DFT results

[r²SCAN + spin-orbit coupling] ZrV2Ga4 [I4/mmm]: V orbital moment for magnetization along the c axis = -0.024 Bohr magnetons, orbital moment μL of V for spins parallel to the a axis = -0.021 Bohr magnetons
[DFT (r2SCAN)] Mg4Pd2Zn3 [P-3m1]: bulk resistivity times mean free path along the axis where the product is largest = 13.1 ×10⁻¹⁶ Ω m²
[r²SCAN+U] (001) beta-calcium chromite surface, terminated by O over CaO, from the bulk band edges: surface ionization energy = 5.5 eV
[DFT (r2SCAN)] LiMoO2(PO4) [P2_1/c]: valence-band Fröhlich constant = 8.17, mean energy of the longitudinal polar phonons = 70 meV
[DFT (r2SCAN)] (110) Cs3AlGe2O7 surface [C2/c], terminated by half a layer of Cs4O2 over Ge: specific surface energy = 0.4 J m-2
[DFT (r2SCAN)] ScZr2Sb [Cmcm]: absorptive part of the interband relative permittivity at 3 eV = 14, absorptive part of the interband relative permittivity at 5 eV = 9.9
[hybrid DFT (HSE06)] Pb2Ca2Sb2Se [I4/mmm]: effective mass of electrons = 0.36 m_e
[PBE0] Y4C3 [I-43d], at 4.5 GPa: calculated band gap Eg = 1.6 eV
[DFT (r2SCAN)] Ca6PtAg3 [P2_1/m]: N(EF) with SOC = 0.56 per eV per atom
[r²SCAN shifted to the HSE06 gap] Ba3La3Ti4NbO18 [R3m]: n∞ = 2.24, high-frequency dielectric constant = 5.00, n at 589 nm = 2.31, long-wavelength birefringence = 0.063, refractive-index anisotropy at 589 nm = 0.070, reciprocal dispersive power = 24
[r²SCAN with HSE06 band edges] Ni3Lu on amorphous HfO2 (remark: a learned potential made the glass; doubtful): φBp = 4.111 eV
[r²SCAN+rVV10] Bi3(TeO6)(BO3) [P6_3]: formation enthalpy = -1.6 eV/atom
[DFT (r2SCAN)] SrPd3S4 [Pm-3n]: absorptive part of the interband relative permittivity at 0.5 eV = 8.9, absorptive part of the interband relative permittivity at 0.75 eV = 7.9, absorptive part of the interband relative permittivity at 1 eV = 16, absorptive part of the interband relative permittivity at 1.25 eV = 14, absorptive part of the interband relative permittivity at 1.5 eV = 13, absorptive part of the interband relative permittivity at 2 eV = 13
[r²SCAN+rVV10 with HSE06 band edges] chalcostibite copper antimony disulfide [Pnma], Sb interstitial (remark: further charges may be stable): emission bandwidth at room temperature for hole capture by a center of charge -1 = 0.25 eV
[DD-RSH-CAM] Mg2GaPN4 [Pmn2_1], Ga-on-N antisite defect, site 4b at 0.22 0.81 0.09 (remark: further charges may be stable): trap level Et − Ev (+/0) = 2.93 eV, trap depth Ec − Et (+/0) = 1.98 eV, trap level Et − Ev (0/-) = 3.54 eV, trap depth Ec − Et (0/-) = 1.37 eV, trap level Et − Ev (-/2-) = 4.53 eV, trap depth Ec − Et (-/2-) = 0.38 eV
[OFR2] Fe6GeSi [P4/mmm]: maximum local magnetic moment = 2.61 Bohr magnetons, magnetic polarization J = 1.37 T, abs(P(EF)) = 22 %, energy change from FM to the most stable non-FM ordering = 114 meV per magnetic atom
[AM05] MgNbPt2 [P4/mmm]: lowest q = 0 optical phonon frequency ν_opt (minus sign if imaginary) = 92.55 cm⁻¹
[DFT (r2SCAN)] Pd2Pt8Zn [C2/m]: 44 component of the elastic stiffness tensor in Voigt notation = 90.7 GPa, 55 component of the elastic stiffness tensor in Voigt notation = 56.3 GPa, 66 component of the elastic stiffness tensor in Voigt notation = 89.3 GPa, 15 component of the elastic stiffness tensor in Voigt notation = -2.6 GPa, 25 component of the elastic stiffness tensor in Voigt notation = -3.3 GPa, 35 component of the elastic stiffness tensor in Voigt notation = 8.7 GPa
[DFT (r2SCAN)] Y6In2Ga [P-62m]: log-log slope of magnetic moment versus volume = 0.03, B = 55.7 GPa
[r²SCAN+rVV10 with HSE06 band edges] GaS (gallium(II) sulfide) [R-3m], Ga-site vacancy (remark: further charges may be stable): zero-phonon transition energy for hole capture by the q = -3 defect = 2.02 eV, reorganisation energy λ for hole capture by a centre of charge -3 = 0.46 eV, ⟨ħω⟩ (h⁺ capture, initial q = -3) = 15 meV, lower bound on the HR factor for hole capture at charge -3 = 29.6, classical nonradiative hole-trapping barrier (defect charge -3 before capture) = 1.34 eV, peak emission energy Eem for hole capture at charge -3 (if radiative) = 1.57 eV
[r²SCAN+rVV10] CsNaPaCl6 [P-31c]: abs(CQ) for Na = 0.139 MHz, Na NQR frequency ν_NQR (highest line) = 0.069 MHz, Vzz(Cl) = 2.95 ×10²¹ V/m², ηQ(Cl) = 0.44, abs(CQ) for Cl = 5.82 MHz, Cl NQR frequency ν_NQR (highest line) = 3.00 MHz
[hybrid DFT (HSE06)] WTi2C3 [Cm], on the lattice of WMo2C3: near-Fermi-level density of states (DOS, window half-width ≈ 0.2 eV) = 0.261 states/eV per atom
[r²SCAN+U] Eu2Mo2O7 [R-3m]: calculated band gap Eg = 0.0 eV
[HSE06+BSE] PbSb2O6-type strontium metaantimonate: binding energy Eb of the lowest-energy direct exciton = 0.759 eV, E_opt (first bright exciton) = 4.509 eV, refractive index n at 589 nm with electron-hole interaction = 1.926
[DFT (r2SCAN)] Sc2RuZn3 [P6_3/mmc]: reflectance at 450 nm = 56 %, reflectance at 550 nm = 57 %, reflectance at 633 nm = 57 %, reflectance at 650 nm = 57 %
[r²SCAN+rVV10] (0001) SiP2Se6 surface [R3], terminated by 3 Se over P, from the bulk band edges: surface EA = 4.6 eV
[r²SCAN+rVV10] SnS (tin(II) sulfide) [Cmcm], (021) slab, terminated by Sn over S, from the bulk band edges: surface ionization energy = 4.8 eV [experimental value: SnS (Pnma): surface ionisation energy 4.71 eV (single crystal, 300 K, XPS)]
[DFT (r2SCAN)] YRuB4 [Pbam]: mean Y Bader volume = 12.4 Å³, mean Ru Bader volume = 14.1 Å³, mean B Bader volume = 8.6 Å³
[hybrid DFT (HSE06)] In2CrF6 [P-1]: high-frequency dielectric constant = 2.80, index of refraction = 1.67, birefringence δ = 0.186, reflectance R (hν < Eg) = 0.064, high-frequency polarizability α∞ = 12.3 Å³ per formula unit
[DFT (r2SCAN)] (100) Ti4Fe5Sb4 surface [P-43m]: specific surface energy = 1.5 J m-2
[DFT (r2SCAN)] rutile niobium dioxide: elastic modulus = 268 GPa
[DFT (r2SCAN)] Dy3Ni6Ga2 [Im-3m]: shear modulus G = 57.3 GPa, elastic modulus = 147 GPa, Poisson's coefficient ν = 0.28, mass density = 9.49 g/cm^3, B = 112 GPa, universal anisotropy = 0.32